| Crystal | Space group | Theory | Result |
|---|---|---|---|
| SiH2 | Pnma | r²SCAN+rVV10 | unit cell volume 196.9 Å³; number of atoms in the cell 12 |
| monoclinic ZnNiGe<sub>2</sub>O<sub>6</sub> | C2/c, No. 15 | r²SCAN+U | unit cell volume 438.4 Å³; number of atoms in the cell 40 |
| Sc2AsTe | R-3m | LDA | unit cell volume (hexagonal axes) 256.8 Å³; number of formula units Z 3; volume per atom 21.40 Å³ |
| orthorhombic Ba<sub>3</sub>Ga<sub>2</sub>Ge<sub>2</sub> | Immm, No. 71 | r²SCAN | unit cell volume (14 atoms) 436.6 Å³ |